| compound | space group | method | states at the Fermi level [per eV per atom] |
|---|---|---|---|
| BaFeSn3 | I4mm | DFT (r2SCAN) | 0.32 |
| Ti2CoCu | Fm-3m | DFT (r2SCAN) | 0.44 |
| Sc3Mg3CuGe2 | P-62m | DFT (r2SCAN) | 0.29 |
| ZnAl5 | P4/mmm | DFT (r2SCAN) | 0.32 |
| La4In3Sn | Pmm2 | DFT (r2SCAN) | 0.61 |
| Sr3InSn3 | C2/m | DFT (r2SCAN) | 0.29 |
| Co2B | I4/mcm | DFT (r2SCAN) | 0.41 |
| Hf3Ti2Ir3 | P63/mcm | DFT (r2SCAN) | 0.91 |
| LaZnSn | P63/mmc | DFT (r2SCAN) | 0.65 |
| Mn4GaC2 | Cmcm | DFT (r2SCAN) | 0.38 |
| BaScZn4 | P6/mmm | DFT (r2SCAN) | 0.46 |
| Cr3NiB6 | Amm2 | DFT (r2SCAN) | 0.40 |
| Ti2Ir5GaB2 | P4/mbm | DFT (r2SCAN) | 0.36 |
| BaCaAg2Bi2 | P-3m1 | r2SCAN+rVV10 | 0.016 |
| NiZn2 | P4/mmm | DFT (r2SCAN) | 0.33 |
| Sr2AuZn3 | Fmmm | DFT (r2SCAN) | 0.59 |